Computed values

Compound	Symmetry	System	Functional	Remark	Result
La4Rh3 on Cd2SeTe(001)	-	-	DFT (r2SCAN)	-	interface energy E_int -1.50 J/m²
ZrWMn	Imma, No. 74	-	DFT (r2SCAN)	-	V/N 16.9 Å^3/atom
Y2Mg3Ag9	C222, No. 21	-	DFT (r2SCAN)	-	unscreened Drude plasma frequency ħω_p 4.60 eV; minimum Drude plasma frequency over polarization directions 4.48 eV; lowest-energy plasmon 9.13 eV; localized surface plasmon resonance quality factor −ε_1/ε_2 at 633 nm 1.4; solar absorptance of an opaque sample 27 %; VLT (10 nm film) 39 %
RaSrPdO2F2	I4mm	-	DFT (r2SCAN)	-	palladium 4d occupation number per atom 8.6; mean energy of the filled palladium 4d states measured from the Fermi level -2.46 eV; oxygen 2p occupation number per atom 5.1; mean energy of the filled oxygen 2p states measured from the Fermi level -2.69 eV; fluorine 2p occupation number per atom 5.8; mean energy of the filled fluorine 2p states measured from the Fermi level -4.16 eV
LaRuO4F	C2/m, No. 12	-	DFT (r2SCAN)	-	EFG V_zz (La) -5.04 ×10²¹ V/m²; La-site field-gradient asymmetry parameter 0.30; magnitude of C_Q(La) 25.1 MHz; highest ν_NQR(La) 5.33 MHz; EFG V_zz (Ru) 1.16 ×10²¹ V/m²; Ru-site field-gradient asymmetry parameter 0.87
ordered SrZr0.5Ti0.5O3	P4mm, No. 99	-	DFT (PBEsol)	-	lattice parameter along the a axis 4.003 angstrom; cell parameter along the c axis 8.157 angstrom; density 5.213 g cm⁻³; average nearest-neighbor distance ⟨d_NN⟩ 2.101 angstrom
SrLu2Ga2OS6	P312, No. 149	-	DD-RSH-CAM with spin-orbit coupling	-	computed energy band gap 3.73 eV
PtNi2Si4	R-3m, No. 166	at 9 GPa	BLYP	-	average DOS within approximately ±0.2 eV of the Fermi level 0.282 states/eV per atom
Hf2CoGe2	C2/m, No. 12	-	DFT (r2SCAN)	-	elastic constant C44 94.7 GPa; elastic constant C55 77.2 GPa; elastic constant C66 85.1 GPa; elastic constant C15 -4.7 GPa; elastic constant C25 18.3 GPa; elastic constant C35 11.1 GPa
Cs3Pr2TmS6	C2/m, No. 12	-	r2SCAN+rVV10 shifted to the HSE06 gap	-	refractive index in the long-wavelength limit 2.18; optical permittivity ε_opt 4.74; refractive index at 589 nm 2.28; birefringence in the long-wavelength limit 0.073; birefringence Δn at 589 nm 0.093; V-number 14
WTiMo2Te8	Pmm2	-	rVV10	-	average DOS within approximately ±0.4 eV of the Fermi level 0.494 states/eV per atom
TiSiC2	R3m, No. 160	at 3 GPa	DFT (r2SCAN)	-	V/N 11.5 Å^3/atom
Ta2Pt9In	P4/mmm, No. 123	-	DFT (r2SCAN)	-	Ta-site field-gradient asymmetry parameter 0.00; EFG V_zz (In) 3.37 ×10²¹ V/m²; In-site field-gradient asymmetry parameter 0.00
CaPbTe2	R-3m, No. 166	-	PET-OMAD-S (machine-learned potential)	-	V/N 32.7 Å^3/atom
MnSnGeO6	P312, No. 149	temperature: 300	Boltzmann equation in r2SCAN+U	without scattering by spins	average κ_lat (r2SCAN+U, 300 K) 30.1 W/m-K; minimum over directions of the lattice thermal conductivity κ_l at 300 K from Boltzmann transport using r2SCAN with a Hubbard U correction 29.72 W/m-K; lattice thermal conductivity anisotropy κ_max/κ_min at 300 K (r2SCAN+U, BTE) 1.02
Ca(BF4)F	C2/c, No. 15	-	DFT (r2SCAN)	-	mean net atomic charge of Ca from Bader analysis 1.72 e; mean net atomic charge of B from Bader analysis 2.53 e; mean net atomic charge of F from Bader analysis -0.85 e
Cu4HfSe4	I-42m, No. 121	-	DFT (r2SCAN)	-	static relative permittivity 9.2
Sr3GeO5	R3m, No. 160	-	r2SCAN+rVV10	-	density 5.05 g cm⁻³; energy above the lowest-energy combination of other phases 45 meV/atom; cohesive energy E_c 5.50 eV per atom
GaB4As5	Cm	-	DFT (LDA)	-	m_h* (harmonic average over directions) 0.251 m_e
Cu2NiO4	C2/c, No. 15	at 300 K	r2SCAN+U	-	50% thermal conductivity accumulation frequency at 100 nm grain size 89 cm^-1; 90% thermal conductivity accumulation frequency at 100 nm grain size 240 cm^-1
Mn3V2O8	Cmce, No. 64	double counting: following, bands: pbesol, kelvin: 600	PBEsol+DMFT at 600 K with no U on the anions	-	magnetic-ion contribution to the states at the poorer edge of the DMFT gap (0 if there is no gap or a wide band sets it) 3 %
alpha-CO	P2_13, No. 198	at 1 GPa	HSE06+D3	-	V/N 18.6 Å^3/atom
BaCu2Ge	Pmmn	-	DFT (r2SCAN)	-	optical dielectric constant (real part, 633 nm) 0.09; imaginary part of the dielectric constant at a wavelength of 633 nm 18
BaLaMg2Rh	P4/mmm, No. 123	-	DFT (r2SCAN)	-	magnitude of C_Q(La) 29.7 MHz; highest ν_NQR(La) 6.36 MHz; EFG V_zz (Mg) -3.33 ×10²¹ V/m²; Mg-site field-gradient asymmetry parameter 0.26; magnitude of C_Q(Mg) 16.0 MHz; highest ν_NQR(Mg) 4.75 MHz